## ordered Hf0.5Zr0.5O2 (space group Pmmn)
GGA-PBE results
cell volume (12 atoms): 136.6 Å³

## Cu2TiSeO6 (space group P6322)
r2SCAN+rVV10 results
unit cell volume: 220.4 Å³
number of atoms in the cell: 20

## Li3Ba2AgTe4 (space group Pmc21)
r²SCAN results
unit-cell volume: 593.8 Å³
number of atoms in the cell: 20
volume per atom: 29.69 Å³

## PbAl2HfSe6 (space group R-3)
GGA-PBEsol results
cell volume (hexagonal axes): 782.1 Å³
number of atoms in the cell: 30